compound, method, remark, result
a-Si0.67La0.19Al0.14O0.56N0.85, r2SCAN+rVV10, a learned potential made the glass, specific heat capacity in the harmonic approximation at 500 K 0.694 kJ/(kg K); specific heat capacity in the harmonic approximation at 600 K 0.736 kJ/(kg K)
amorphous Zn64Sn36 oxide, r2SCAN+rVV10, a learned potential made the glass, specific heat capacity in the harmonic approximation at 100 K 0.197 kJ/(kg K); specific heat capacity in the harmonic approximation at 150 K 0.284 kJ/(kg K); specific heat capacity in the harmonic approximation at 200 K 0.351 kJ/(kg K); specific heat capacity in the harmonic approximation at 250 K 0.400 kJ/(kg K); specific heat capacity in the harmonic approximation at 300 K 0.435 kJ/(kg K); specific heat capacity in the harmonic approximation at 400 K 0.478 kJ/(kg K)
a-Te50Se29Ge21, r2SCAN+rVV10, a learned potential made the glass, specific heat capacity in the harmonic approximation at 100 K 0.185 kJ/(kg K); specific heat capacity in the harmonic approximation at 150 K 0.212 kJ/(kg K); specific heat capacity in the harmonic approximation at 200 K 0.225 kJ/(kg K); specific heat capacity in the harmonic approximation at 250 K 0.231 kJ/(kg K); specific heat capacity in the harmonic approximation at 300 K 0.235 kJ/(kg K); specific heat capacity in the harmonic approximation at 400 K 0.239 kJ/(kg K)
"a-ZrO2-La2O3-SiO2-HfO2 (22.5 mol% SiO2, 15.7 mol% HfO2 and 12.4 mol% La2O3, balance ZrO2)", r2SCAN+rVV10, a learned potential made the glass, specific heat capacity in the harmonic approximation at 500 K 0.482 kJ/(kg K); specific heat capacity in the harmonic approximation at 600 K 0.499 kJ/(kg K)
amorphous Si84C16 at 2.512 g/cm³, r2SCAN+rVV10, a learned potential made the glass, specific heat capacity in the harmonic approximation at 500 K 0.868 kJ/(kg K); specific heat capacity in the harmonic approximation at 600 K 0.899 kJ/(kg K)
amorphous Zr60Y40 oxide, r2SCAN+rVV10, a learned potential made the glass, specific heat capacity in the harmonic approximation at 100 K 0.183 kJ/(kg K); specific heat capacity in the harmonic approximation at 150 K 0.284 kJ/(kg K); specific heat capacity in the harmonic approximation at 200 K 0.361 kJ/(kg K); specific heat capacity in the harmonic approximation at 250 K 0.417 kJ/(kg K); specific heat capacity in the harmonic approximation at 300 K 0.456 kJ/(kg K); specific heat capacity in the harmonic approximation at 400 K 0.504 kJ/(kg K)
amorphous WO3/In2O3-doped ZnO (13.9 mol% WO3 and 7 mol% In2O3), r2SCAN+rVV10, a learned potential made the glass, specific heat capacity in the harmonic approximation at 500 K 0.485 kJ/(kg K); specific heat capacity in the harmonic approximation at 600 K 0.499 kJ/(kg K)